DFT results

Crystal  Symmetry  Case  Functional  Remark  Result
rhombohedral RaNi3V2O10H2  R-3m  -  r²SCAN+U  -  effective hole mass parallel to the ab plane 5.1 mₑ
tetragonal Rh2BaB2  I4/mmm  -  r2SCAN meta-GGA  -  free-carrier plasma energy without interband screening 3.16 eV; unscreened plasma energy (minimum over polarisation directions) 2.38 eV; lowest-energy plasmon 12.09 eV; solar absorptance of an opaque sample 58 %; T_lum (film thickness 10 nm) 39 %; spectral width of the hyperbolic regime 0.00 eV
tetragonal AlMnO4  I41md  -  r²SCAN+U  -  volume-specific absorption cross-section σ_abs/V of a small sphere in H₂O (400–700 nm) 8.7 μm²/μm³; volume-specific absorption cross-section σ_abs/V of a small sphere in H₂O (700–1350 nm) 9.7 μm²/μm³
monoclinic Sn2TiIn3O6  C2/m  C2/m-type order, 56% pairs of dissimilar atoms  r2SCAN meta-GGA  -  D_calc 6.688 g/cc; avg. NN distance rNN 2.108 Å; cell parameter a 13.32 Å; unit cell dimension b 9.684 Å; lattice parameter c 5.644 Å; interaxial angle β in the conventional cell 98.17 degrees
tetragonal CrNb4Sb4  I4/m  -  r2SCAN meta-GGA  -  D_calc 7.99 g/cc; energy relative to competing phases 118 meV atom⁻¹; cohesion energy 4.58 eV per atom; D(EF) 0.31 per eV per atom
hexagonal FeMn5Ge3  P63/mcm  (11-20) face  r2SCAN meta-GGA  -  work function 4.51 eV
Pb2Se5  P1  -  HSE06+SOC  -  intrinsic Seebeck coefficient along the direction of highest electrical conductivity at room temperature -656 uV/K; intrinsic Seebeck coefficient along the direction of highest electrical conductivity at 600 K -445 uV/K; intrinsic Seebeck coefficient along the direction of highest electrical conductivity at 900 K -356 uV/K; undoped Seebeck coefficient along the second-best conducting direction at room temperature 594 uV/K; undoped Seebeck coefficient along the second-best conducting direction at 600 K 97 uV/K; undoped Seebeck coefficient along the second-best conducting direction at 900 K 184 uV/K
NaInSn2Br8  P2/m  -  r²SCAN+rVV10  -  n(In 5s) per atom summed over filled states 0.9; indium 5s band centre (filled states only, valence band top at zero) -6.56 eV; n(In 5p) per atom summed over filled states 1.5; n(Sn 5s) per atom summed over filled states 1.9; tin 5s band centre (filled states only, valence band top at zero) -5.10 eV; n(Sn 5p) per atom summed over filled states 1.4
hexagonal AgCuPdMg3Y3  P-6  -  r2SCAN meta-GGA  -  L* (CIELAB colour) 84; color coordinate a* -3; b* 10; CIE 1976 a,b chroma 10
Fd-3m La2Zr2O7(110) on Pnma NdScO3(100)  -  -  r²SCAN+rVV10  -  W_sep 1.15 J/m^2; shortest interatomic distance across the interface 2.15 Å; potential step due to the interface dipole -0.21 eV
tetragonal SnPdTi2  I4/mmm  -  r2SCAN meta-GGA  -  free-carrier plasma energy without interband screening 4.53 eV; unscreened plasma energy (minimum over polarisation directions) 2.86 eV; lowest-energy plasmon 15.29 eV; solar absorptance of an opaque sample 45 %; T_lum (film thickness 10 nm) 28 %; spectral width of the hyperbolic regime 0.00 eV
triclinic VPbTl2Cl6  P-1  -  r²SCAN+U+rVV10  -  energy above hull (E_hull) 46 meV atom⁻¹; D_calc 5.24 g/cc; heat of formation with spin-orbit effects included -1.269 eV per atom
YScInN3  P3m1  -0.75% biaxial strain in the (10-10) plane  DFT (PBEsol)  -  lowest zone-center optical phonon frequency (negative if imaginary) 106.1 1/cm; lattice thermal conductivity at room temperature, averaged over x, y and z 9.641 W m-1 K-1; κL (⊥ c, 300 K) 10.91 W m-1 K-1; lattice thermal conductivity κL along c at room temperature 7.109 W m-1 K-1; average κL at room temperature (isotopically pure) 9.647 W m-1 K-1
Y4Hf3O12  P-1  holes  r²SCAN+SOC  The holes are so heavy that they may hop rather than move in bands, which the calculation assumes  thermoelectric power at 900 K and a carrier density of 1e+18 cm⁻³ 859 uV/K; thermoelectric power at 900 K and a carrier density of 1e+19 cm⁻³ 661 uV/K; thermoelectric power at 900 K and a carrier density of 1e+20 cm⁻³ 462 uV/K; thermoelectric power at 900 K and a carrier density of 1e+21 cm⁻³ 265 uV/K
Hf2TiSe4Te2  -  sheet  r2SCAN meta-GGA  -  work function 5.13 eV
monoclinic Al2CaSr2As4  C2/m  free carriers (electrons)  HSE06+SOC  -  thermoelectric power at 600 K and a carrier density of 1e+18 cm⁻³ -496 uV/K; thermoelectric power at 600 K and a carrier density of 1e+19 cm⁻³ -302 uV/K; thermoelectric power at 600 K and a carrier density of 1e+20 cm⁻³ -137 uV/K; thermoelectric power at 600 K and a carrier density of 1e+21 cm⁻³ -47 uV/K